First-principles data

We ran r²SCAN on Cs2Sn2Cl5I in Amm2 and found that its volume of the unit cell is 753.8 Å³ and its number of formula units Z is 2.

When ScLuAl2O6 in P-3m1 is calculated with SevenNet-l3i5+D3(BJ) (machine-learned potential), the volume of the conventional unit cell is 108.0 Å³, the number of atoms in the cell is 10 and the volume per atom is 10.80 Å³.

When rock-salt cadmium sulphide is calculated with r²SCAN, the unit-cell volume (8 atoms) is 163.1 Å³.

When CdZnSn2O6 in R3 is calculated with MACE-MPA-0 (machine-learned potential), the unit cell volume (hexagonal axes, 30 atoms) is 379.7 Å³ and the volume per atom is 12.66 Å³.

When ZrPtS4 in P2/m is calculated with PBE+D3(BJ), the cell volume (Z = 1) is 118.3 Å³.

We ran PBEsol on LiNa2F6 in P321 and found that its cell volume is 102.6 Å³ and its number of formula units Z is 1.

When K2PtP2 in Cmcm is calculated with PBE, the unit cell volume (Z = 4) is 510.0 Å³ and the volume per atom is 25.50 Å³.

We ran r²SCAN on ZnPb2S3 in Immm and found that its volume of the unit cell is 277.8 Å³, its number of atoms in the cell is 12 and its volume per atom is 23.15 Å³.

We ran r²SCAN on Au6In2SnSb in Pmm2 and found that its unit-cell volume is 222.4 Å³ and its number of formula units Z is 1.

When NiZn5 in Amm2 is calculated with r2SCAN+rVV10, the conventional cell volume is 154.3 Å³ and the number of atoms in the cell is 12.

We ran r²SCAN on Ag12RuO4(PO4)3 in F23 and found that its unit cell volume (128 atoms) is 1784 Å³.

We ran r²SCAN on PdCuGa in I4mm and found that its volume of the conventional unit cell is 81.38 Å³ and its number of atoms in the cell is 6.

When NaAgO in I4/mmm is calculated with PBE, the unit cell volume (Z = 8) is 428.6 Å³.

When CdAgZn in P-6m2 is calculated with WC, the unit cell volume is 50.92 Å³ and the number of atoms in the cell is 3.

We ran MS2 on K2AgIn3Se6 in C2/c and found that its unit cell volume (96 atoms) is 2924 Å³ and its volume per atom is 30.46 Å³.

When Co2AlGa in Fm-3m is calculated with SevenNet-0 (machine-learned potential), the volume of the unit cell (16 atoms) is 188.4 Å³ and the volume per atom is 11.77 Å³.